Q: What does DFT-r2SCAN give for a random alloy of La1.5Lu0.5O3 [Ia-3]?
A: The E_mix is 33.2 meV per atom, the enthalpic interaction parameter is 0.443 eV per shared site, the mass density is 6.65 g cm⁻³ and the relative excess volume V^E/V_Vegard is -0.1 %.

Q: What does r²SCAN+rVV10 give for a random substitutional alloy of Cu0.25Ag0.75InSe2 [I-42d]?
A: The E_mix is 3.7 meV per atom, the enthalpic interaction parameter is 0.079 eV per shared site, the mass density is 5.75 g cm⁻³ and the relative excess volume V^E/V_Vegard is -0.2 %.

Task: estimate the DFT-r2SCAN result for a random substitutional alloy of AgGaSe0.75S1.25 [I-42d].
Answer: E_mix 5.3 meV per atom, enthalpic interaction parameter 0.045 eV per shared site, mass density 5.06 g cm⁻³ and relative excess volume V^E/V_Vegard -0.2 %

Q: What does DFT-r2SCAN give for a random alloy of Sn0.881Si0.119O2 [P42/mnm]?
A: The E_mix is 46.9 meV per atom, the enthalpic interaction parameter is 1.342 eV per shared site, the mass density is 6.71 g cm⁻³ and the relative excess volume V^E/V_Vegard is 0.3 %.

Task: estimate the DFT-r2SCAN result for a random substitutional alloy of Cu2Cd0.625Zn0.375GeS4 [Pmn2_1].
Answer: E_mix 3.3 meV per atom, enthalpic interaction parameter 0.113 eV per shared site, mass density 4.54 g cm⁻³ and relative excess volume V^E/V_Vegard 0.0 %

Q: What does DFT-r2SCAN give for a random alloy of AlNb0.65Ta0.35O4 [C2/m]?
A: The E_mix is 0.3 meV per atom, the enthalpic interaction parameter is 0.007 eV per shared site, the mass density is 5.06 g cm⁻³ and the relative excess volume V^E/V_Vegard is 0.0 %.

Task: estimate the DFT-r2SCAN result for a random substitutional alloy of PtPdAl3 [P-3m1].
Answer: E_mix -1.6 meV per atom, enthalpic interaction parameter -0.016 eV per shared site, mass density 7.98 g cm⁻³ and relative excess volume V^E/V_Vegard 0.0 %

Task: estimate the DFT-r2SCAN result for a random substitutional alloy of Cd0.509Zn0.491S [F-43m].
Answer: E_mix 16.2 meV per atom, enthalpic interaction parameter 0.130 eV per shared site, mass density 4.51 g cm⁻³ and relative excess volume V^E/V_Vegard -0.3 %

Task: estimate the DFT-r2SCAN result for a random substitutional alloy of Cu2Hg0.75Mn0.25GeS4 [Pmn2_1].
Answer: E_mix 1.3 meV per atom, enthalpic interaction parameter 0.055 eV per shared site, net spin moment ms 0.00 μB/atom, mass density 5.19 g cm⁻³ and relative excess volume V^E/V_Vegard 0.0 %

Q: What does DFT-r2SCAN give for a random substitutional alloy of ScAg0.778Mn0.222Ge [P-62m]?
A: The E_mix is 10.0 meV per atom, the enthalpic interaction parameter is 0.174 eV per shared site, the mass density is 6.51 g cm⁻³ and the relative excess volume V^E/V_Vegard is 0.3 %.

Q: What does DFT-r2SCAN give for a random substitutional alloy of LaCo1.5Rh0.5Ge2 [I4/mmm]?
A: The E_mix is 1.6 meV per atom, the enthalpic interaction parameter is 0.021 eV per shared site, the mass density is 7.94 g cm⁻³ and the relative excess volume V^E/V_Vegard is 0.4 %.